Calculated properties

[r2SCAN meta-GGA] Ba₂AlRuO₆ (space group Fm-3m): Ba RMS displacement per axis at 298 K = 0.063 Å, Al RMS displacement per axis at 298 K = 0.067 Å, Ru RMS displacement per axis at 298 K = 0.048 Å, O RMS displacement per axis at 298 K = 0.072 Å
[r2SCAN meta-GGA] Tb₃SbO₇ (space group Cmcm): Tb RMS displacement per axis at 298 K = 0.076 Å, Sb RMS displacement per axis at 298 K = 0.050 Å, O RMS displacement per axis at 298 K = 0.083 Å
[r2SCAN meta-GGA] Heusler Fe₂VSn: Fe RMS displacement per axis at 298 K = 0.072 Å, V RMS displacement per axis at 298 K = 0.069 Å, Sn RMS displacement per axis at 298 K = 0.068 Å
[r2SCAN meta-GGA] potassium chromium disulfide (KCrS₂) (space group R-3m): K RMS displacement per axis at 298 K = 0.115 Å, Cr RMS displacement per axis at 298 K = 0.076 Å, S RMS displacement per axis at 298 K = 0.082 Å